Crystal & Symmetry & Case & Theory & Remark & Result \\
\hline
orthorhombic BaSiN₂ & Cmce, No. 64 & free carriers (electrons) & r²SCAN with spin–orbit coupling & - & Seebeck coefficient (1e+18 cm⁻³ doping, 300 K) -622 uV/K; Seebeck coefficient (1e+19 cm⁻³ doping, 300 K) -425 uV/K; Seebeck coefficient (1e+20 cm⁻³ doping, 300 K) -237 uV/K; Seebeck coefficient (1e+21 cm⁻³ doping, 300 K) -92 uV/K \\
tetragonal GaInCu₂Se₄ & I-4, No. 82 & hole carriers & r²SCAN with spin–orbit coupling & The undoped crystal's own electrons and holes change the coefficient by 10 μV/K or more up to 10¹⁹ per cm³ at 600 K and up to 10²⁰ at 900 K, and the second set's often at heavier doping and lower temperature too. Those values, of which some even have their sign reversed, hang on the gap, and on giving electrons and holes the same relaxation time. r2SCAN usually makes a gap too narrow. HSE06 gives these bands a gap of 1.03 eV & Seebeck coefficient (1e+18 cm⁻³ doping, 300 K) 538 uV/K; Seebeck coefficient (1e+19 cm⁻³ doping, 300 K) 348 uV/K; Seebeck coefficient (1e+20 cm⁻³ doping, 300 K) 178 uV/K; Seebeck coefficient (1e+21 cm⁻³ doping, 300 K) 72 uV/K \\
trigonal Ir₂SrP₂ & P3₂21, No. 154 & hole carriers & r²SCAN with spin–orbit coupling & The undoped crystal's own electrons and holes change the coefficient by 10 μV/K or more up to 10¹⁸ per cm³ at 300 K, up to 10²⁰ at 600 K and up to 10²⁰ at 900 K, and the second set's often at heavier doping and lower temperature too. Those values, of which some even have their sign reversed, hang on the gap, and on giving electrons and holes the same relaxation time. r2SCAN usually makes a gap too narrow. HSE06 gives these bands a gap of 0.51 eV & Seebeck coefficient (1e+18 cm⁻³ doping, 300 K) 431 uV/K; Seebeck coefficient (1e+19 cm⁻³ doping, 300 K) 395 uV/K; Seebeck coefficient (1e+20 cm⁻³ doping, 300 K) 211 uV/K; Seebeck coefficient (1e+21 cm⁻³ doping, 300 K) 68 uV/K \\
Sr2GeSe2S2 & Ama2 & electrons & HSE06 with spin–orbit coupling & - & Seebeck coefficient (1e+18 cm⁻³ doping, 300 K) -408 uV/K; Seebeck coefficient (1e+19 cm⁻³ doping, 300 K) -217 uV/K; Seebeck coefficient (1e+20 cm⁻³ doping, 300 K) -72 uV/K \\
triclinic SnTiCa₂Si₂O₁₀ & P-1, No. 2 & free carriers (electrons) & r²SCAN with spin–orbit coupling & The electrons are so heavy that they may hop rather than move in bands, which the calculation assumes & Seebeck coefficient (1e+18 cm⁻³ doping, 300 K) -756 uV/K; Seebeck coefficient (1e+19 cm⁻³ doping, 300 K) -558 uV/K; Seebeck coefficient (1e+20 cm⁻³ doping, 300 K) -359 uV/K; Seebeck coefficient (1e+21 cm⁻³ doping, 300 K) -152 uV/K \\
trigonal Ta₂MgBa₃O₉ & P-3m1, No. 164 & free carriers (electrons) & r²SCAN with spin–orbit coupling & - & Seebeck coefficient (1e+18 cm⁻³ doping, 300 K) -476 uV/K; Seebeck coefficient (1e+19 cm⁻³ doping, 300 K) -284 uV/K; Seebeck coefficient (1e+20 cm⁻³ doping, 300 K) -130 uV/K; Seebeck coefficient (1e+21 cm⁻³ doping, 300 K) -74 uV/K \\
Ca4Al6O13 & I-43m & electrons & r²SCAN with spin–orbit coupling & - & Seebeck coefficient (1e+18 cm⁻³ doping, 300 K) -399 uV/K; Seebeck coefficient (1e+19 cm⁻³ doping, 300 K) -208 uV/K; Seebeck coefficient (1e+20 cm⁻³ doping, 300 K) -66 uV/K \\
trigonal Cu₂ZrP₂ & P-3m1, No. 164 & free carriers (electrons) & HSE06 with spin–orbit coupling & - & Seebeck coefficient (1e+18 cm⁻³ doping, 300 K) -2 uV/K; Seebeck coefficient (1e+19 cm⁻³ doping, 300 K) -2 uV/K; Seebeck coefficient (1e+20 cm⁻³ doping, 300 K) -3 uV/K; Seebeck coefficient (1e+21 cm⁻³ doping, 300 K) -5 uV/K \\
rutile MgF₂ & P4₂/mnm, No. 136 & free carriers (electrons) & r²SCAN with spin–orbit coupling & - & Seebeck coefficient (1e+18 cm⁻³ doping, 300 K) -413 uV/K; Seebeck coefficient (1e+19 cm⁻³ doping, 300 K) -222 uV/K; Seebeck coefficient (1e+20 cm⁻³ doping, 300 K) -73 uV/K \\
orthorhombic HfScCuS₄ & Imma, No. 74 & hole carriers & HSE06 with spin–orbit coupling & - & Seebeck coefficient (1e+18 cm⁻³ doping, 300 K) 484 uV/K; Seebeck coefficient (1e+19 cm⁻³ doping, 300 K) 296 uV/K; Seebeck coefficient (1e+20 cm⁻³ doping, 300 K) 149 uV/K; Seebeck coefficient (1e+21 cm⁻³ doping, 300 K) 45 uV/K \\
monoclinic Zn₂InO₆P & C2/c, No. 15 & hole carriers & HSE06 with spin–orbit coupling & - & Seebeck coefficient (1e+18 cm⁻³ doping, 300 K) 698 uV/K; Seebeck coefficient (1e+19 cm⁻³ doping, 300 K) 500 uV/K; Seebeck coefficient (1e+20 cm⁻³ doping, 300 K) 306 uV/K; Seebeck coefficient (1e+21 cm⁻³ doping, 300 K) 140 uV/K \\
triclinic PbC₄NH₅S₂ & P-1, No. 2 & free carriers (electrons) & HSE06 with spin–orbit coupling & - & Seebeck coefficient (1e+18 cm⁻³ doping, 300 K) -652 uV/K; Seebeck coefficient (1e+19 cm⁻³ doping, 300 K) -454 uV/K; Seebeck coefficient (1e+20 cm⁻³ doping, 300 K) -260 uV/K; Seebeck coefficient (1e+21 cm⁻³ doping, 300 K) -93 uV/K \\
tetragonal LaSe₂ & P4/nmm, No. 129 & hole carriers & r²SCAN with spin–orbit coupling & The undoped crystal's own electrons and holes change the coefficient by 10 μV/K or more up to 10²⁰ per cm³ at 300 K, up to 10²¹ at 600 K and up to 10²¹ at 900 K, and the second set's often at heavier doping and lower temperature too. Those values hang on the overlap, and on giving electrons and holes the same relaxation time. r2SCAN can close a real gap & Seebeck coefficient (1e+18 cm⁻³ doping, 300 K) 1 uV/K; Seebeck coefficient (1e+19 cm⁻³ doping, 300 K) 1 uV/K; Seebeck coefficient (1e+20 cm⁻³ doping, 300 K) 1 uV/K \\
monoclinic Ag₃GeF₇ & Cm, No. 8 & free carriers (electrons) & r²SCAN with spin–orbit coupling & - & Seebeck coefficient (1e+18 cm⁻³ doping, 300 K) -425 uV/K; Seebeck coefficient (1e+19 cm⁻³ doping, 300 K) -232 uV/K; Seebeck coefficient (1e+20 cm⁻³ doping, 300 K) -79 uV/K \\
In7Te10 & R32 & electrons & HSE06 & - & Seebeck coefficient (1e+18 cm⁻³ doping, 300 K) -449 uV/K; Seebeck coefficient (1e+19 cm⁻³ doping, 300 K) -288 uV/K; Seebeck coefficient (1e+20 cm⁻³ doping, 300 K) -184 uV/K; Seebeck coefficient (1e+21 cm⁻³ doping, 300 K) -50 uV/K \\
hexagonal LiAsF₆·3H₂O & P6₃mc, No. 186 & hole carriers & r²SCAN with spin–orbit coupling & - & Seebeck coefficient (1e+18 cm⁻³ doping, 300 K) 709 uV/K; Seebeck coefficient (1e+19 cm⁻³ doping, 300 K) 510 uV/K; Seebeck coefficient (1e+20 cm⁻³ doping, 300 K) 310 uV/K; Seebeck coefficient (1e+21 cm⁻³ doping, 300 K) 99 uV/K \\